crystal & symmetry & system & method & remark & result \\
\hline
bilayer with InSe on top of PbI$_2$ & - & - & r²SCAN+rVV10 & - & interlayer binding energy per unit area 9.50 meV/Å²; interlayer distance 3.64 angstrom; interface dipole 0.0618 eV \\
NaF(100) (Fm-3m)/K2PtCl6(100) (Fm-3m) & - & - & r²SCAN+rVV10 & - & work of interfacial separation 0.156 J/m2; shortest interatomic distance across the interface 2.80 angstrom; interface dipole -0.519 eV \\
Rb2La2PuO6 & C2/m & - & r2SCAN meta-GGA & - & magnetic moment at the Pu site 3.54 μ_B \\
ottemannite Sn$_2$S$_3$ & - & -1.5% biaxial strain in the (001) plane, other dimensions held & r²SCAN+rVV10 & - & lowest zone-centre optic mode frequency (negative when imaginary) 36.43 cm⁻¹ \\
Al1 As4 In3 & P$\bar{4}$3m, cubic & p-type transport & HSE06+SOC & - & thermopower at 600 K for a doping level of 1e+18 cm⁻³ 586 μV/K; thermopower at 600 K for a doping level of 1e+19 cm⁻³ 389 μV/K; thermopower at 600 K for a doping level of 1e+20 cm⁻³ 206 μV/K; thermopower at 600 K for a doping level of 1e+21 cm⁻³ 82 μV/K \\
CsPdGaF6 & P312 & - & r2SCAN meta-GGA & - & energy above the ground-state hull 25 meV/atom; cohesive energy 3.90 eV/atom; calculated density 4.16 g/cm^3 \\
Ca1 La1 Mn1 O6 Sn1 & P1, triclinic & - & r²SCAN+U & - & absolute difference between majority- and minority-spin VBM energies 1.49 eV; opposite-spin conduction band edge above the CBM 1.53 eV \\
Na6 O6 Os1 & R$\bar{3}$, rhombohedral & - & r²SCAN shifted to the HSE06 gap & - & RI (long-wavelength limit) 2.32; electronic part of the relative permittivity (ε$_{el}$) 5.38; optical birefringence (λ → ∞) 0.558; birefringence at a wavelength of 589 nm 1.965; photon energy at which the direct absorption coefficient reaches 1 μm⁻¹ 1.50 eV \\
Au2 Ru1 Zn5 & I4/mmm, tetragonal & - & r2SCAN meta-GGA & - & mean net atomic charge of Ru from Bader analysis -0.55 e; mean net atomic charge of Au from Bader analysis -0.52 e; mean net atomic charge of Zn from Bader analysis 0.32 e \\
Co3 Ge1 La2 & R$\bar{3}$m, rhombohedral & - & r2SCAN meta-GGA & - & electric field gradient (EFG) V$_{zz}$ at lanthanum nuclei -2.75 ×10²¹ V/m²; EFG asymmetry parameter η at the La site 0.00; magnitude of the La quadrupole coupling constant 13.7 MHz; highest ν$_{NQR}$(La) 2.93 MHz; electric field gradient (EFG) V$_{zz}$ at cobalt nuclei -3.23 ×10²¹ V/m²; EFG asymmetry parameter η at the Co site 0.81 \\
C$_{20}$H$_{28}$AuS$_6$ & P$\bar{1}$, triclinic & - & r²SCAN+rVV10 & - & N(E$_F$) 0.062 per eV per atom \\
O6 Pb2 Sb1 Y1 & C2/c, monoclinic & - & r2SCAN meta-GGA & - & average vibrational frequency of the lead atoms 74 cm⁻¹; average vibrational frequency of the yttrium atoms 194 cm⁻¹; average vibrational frequency of the antimony atoms 238 cm⁻¹; average vibrational frequency of the oxygen atoms 380 cm⁻¹ \\
CaFeV(P2O7)2 & P1 & - & HSE06 hybrid DFT & - & magnitude of the largest Fe magnetic moment within atomic spheres 4.06 μ_B; magnitude of the largest V magnetic moment within atomic spheres 1.55 μ_B; magnitude of the largest O magnetic moment within atomic spheres 0.10 μ_B \\
a-Ge–Te–Se (44 at.% Ge, 21 at.% Te and 35 at.% Se) & - & - & r²SCAN+rVV10 & a learned potential made the glass; this method failed its lab check; its conductivities tend to be low & vibrational thermal conductivity at 600 K in the Allen–Feldman model 0.171 W/mK \\
Nb1 Ni1 Ru1 & Amm2, orthorhombic & - & r2SCAN meta-GGA & - & average imaginary part of the interband relative permittivity (800–2500 nm) 56 \\
Sr2PbO4-type Mn$_2$GeO$_4$(1 1 1) surface & - & - & r²SCAN+U & - & surface ionisation energy 4.76 eV \\